[r²SCAN] Ti10Nb2Mo4N15 (space group I4/mmm): shear modulus = 181 GPa, Young's modulus = 456 GPa
[r²SCAN+rVV10] Ga2Te5 (space group I4/m): shear modulus = 21 GPa, Young's modulus = 49 GPa
[r²SCAN] SrSc4O6 (space group Cmcm): shear modulus = 86.3 GPa, Young's modulus = 219 GPa, Poisson ratio = 0.27, density = 4.55 g/cm³, hydrostatic bulk modulus = 159 GPa, universal anisotropy index = 0.19
[r²SCAN] ReMnB4 (space group Pmmn): shear modulus = 249 GPa, Young's modulus = 570 GPa
[r²SCAN] CaPdF6 (space group R-3): shear modulus = 15.7 GPa, Young's modulus = 37.7 GPa, Poisson ratio = 0.20, density = 3.80 g/cm³, hydrostatic bulk modulus = 18.8 GPa, universal anisotropy index = 6.5; vs experimental value: density = 3.81 g/cm³ (LiSbF6 type, X-ray)
[r²SCAN] Sc3Ag2Sn (space group Cmmm): shear modulus = 24.0 GPa, Young's modulus = 65.7 GPa, Poisson ratio = 0.37, density = 6.23 g/cm³, hydrostatic bulk modulus = 82.5 GPa, universal anisotropy index = 4.6
[r²SCAN+U] perovskite DyCrO3: shear modulus = 107 GPa, Young's modulus = 274 GPa, Poisson ratio = 0.28, density = 7.99 g/cm³, hydrostatic bulk modulus = 210 GPa, universal anisotropy index = 0.14; vs experimental value: density = 7850 kg/m³, or 7.85 g/cm³
[r²SCAN] Mg4Pd2Sn3 (space group C2/m): shear modulus = 24.3 GPa, Young's modulus = 65.2 GPa, Poisson ratio = 0.34, density = 5.99 g/cm³, hydrostatic bulk modulus = 68.6 GPa, universal anisotropy index = 0.55
[r²SCAN] Ba2PdCuAl4 (space group Amm2): shear modulus = 30.7 GPa, Young's modulus = 76.9 GPa, Poisson ratio = 0.25, density = 4.73 g/cm³, hydrostatic bulk modulus = 50.8 GPa, universal anisotropy index = 0.65
[r²SCAN+rVV10] Sr2CaSnSe4 (space group P2/m): shear modulus = 30.4 GPa, Young's modulus = 75.9 GPa, Poisson ratio = 0.25, density = 4.72 g/cm³, hydrostatic bulk modulus = 50.3 GPa, universal anisotropy index = 1.0
[r²SCAN] α-Ta5Si3 (space group I4/mcm): shear modulus = 146 GPa, Young's modulus = 361 GPa, Poisson ratio = 0.24, density = 13 g/cm³, hydrostatic bulk modulus = 230 GPa, universal anisotropy index = 0.04; vs experimental value: density = 13.06 g/cm³ (X-ray)
[r²SCAN] VO2F (space group Cc): shear modulus = 43 GPa, Young's modulus = 87 GPa
[r²SCAN+rVV10] C16H12CdN10O6 (space group P-1): shear modulus = 6.7 GPa, Young's modulus = 17.7 GPa, Poisson ratio = 0.33, density = 1.94 g/cm³, hydrostatic bulk modulus = 14.3 GPa, universal anisotropy index = 5.8
[r²SCAN] Sc6CoZn5 (space group Cmmm): shear modulus = 51.5 GPa, Young's modulus = 128 GPa, Poisson ratio = 0.24, density = 5.03 g/cm³, hydrostatic bulk modulus = 83.6 GPa, universal anisotropy index = 1.0
[r²SCAN+rVV10] CuSb2Xe4F20 (space group I-4): shear modulus = 8.1 GPa, Young's modulus = 21.1 GPa, Poisson ratio = 0.29, density = 4.24 g/cm³, hydrostatic bulk modulus = 16.4 GPa, universal anisotropy index = 1.5
[r²SCAN+rVV10] BiP (space group C2/m): shear modulus = 16.2 GPa, Young's modulus = 42.2 GPa, Poisson ratio = 0.30, density = 7.10 g/cm³, hydrostatic bulk modulus = 32.0 GPa, universal anisotropy index = 6.5
[r²SCAN] Nb2CP (space group P63/mmc): shear modulus = 148 GPa, Young's modulus = 366 GPa
[r²SCAN] Mn2GeO6 (space group P-31m): shear modulus = 150 GPa, Young's modulus = 377 GPa
[r²SCAN+rVV10] La11Rh4In9 (space group Cmmm): shear modulus = 29 GPa, Young's modulus = 74 GPa
[r²SCAN] Sn2GeRuS4 (space group Cmc21): shear modulus = 26 GPa, Young's modulus = 65 GPa
[r²SCAN] CoPt2Cu (space group R-3m): shear modulus = 87.6 GPa, Young's modulus = 232 GPa, Poisson ratio = 0.32, density = 15.7 g/cm³, hydrostatic bulk modulus = 220 GPa, universal anisotropy index = 0.98
[r²SCAN] NbV2C2Se2 (space group P-3m1): shear modulus = 45 GPa, Young's modulus = 110 GPa
[r²SCAN] tetragonal W5Si3: shear modulus = 136 GPa, Young's modulus = 353 GPa
[r²SCAN] Y5Ga2Pb13 (space group Pmm2): shear modulus = 15 GPa, Young's modulus = 41 GPa
[r²SCAN+rVV10] 1T-PtTe2: shear modulus = 35.5 GPa, Young's modulus = 88.3 GPa, Poisson ratio = 0.24, density = 9.97 g/cm³, hydrostatic bulk modulus = 45.5 GPa, universal anisotropy index = 2.6; vs experimental value: density = 10.16 g/cm³ (moncheite)
[r²SCAN] Y2AlVO6 (space group P21/c): shear modulus = 104 GPa, Young's modulus = 267 GPa
[r²SCAN] La3Bi5O12 (space group I-43m): shear modulus = 35.2 GPa, Young's modulus = 87.3 GPa, Poisson ratio = 0.24, density = 7.50 g/cm³, hydrostatic bulk modulus = 55.5 GPa, universal anisotropy index = 0.11
[r²SCAN+rVV10] La2O (space group R-3m): shear modulus = 17 GPa, Young's modulus = 45 GPa
[r²SCAN+rVV10] ZrNBr (space group R-3m): shear modulus = 25.9 GPa, Young's modulus = 67.0 GPa, Poisson ratio = 0.29, density = 5.47 g/cm³, hydrostatic bulk modulus = 40.9 GPa, universal anisotropy index = 4.7
[r²SCAN] Fe3Al5 (space group P4/mmm): shear modulus = 106 GPa, Young's modulus = 247 GPa, Poisson ratio = 0.17, density = 5.03 g/cm³, hydrostatic bulk modulus = 125 GPa, universal anisotropy index = 0.53
[r²SCAN+rVV10] Sr3La2YTe6 (space group C2/m): shear modulus = 27.1 GPa, Young's modulus = 68.6 GPa, Poisson ratio = 0.26, density = 5.66 g/cm³, hydrostatic bulk modulus = 48.6 GPa, universal anisotropy index = 2.2
[r²SCAN] tetragonal Ruddlesden-Popper Sr3Hf2O7: shear modulus = 86.4 GPa, Young's modulus = 216 GPa, Poisson ratio = 0.25, density = 6.89 g/cm³, hydrostatic bulk modulus = 146 GPa, universal anisotropy index = 0.28